First-principles data

PbHgS2 (space group P-4m2)
functional: r²SCAN
cell volume (4 atoms): 122.4 Å³
volume per atom: 30.60 Å³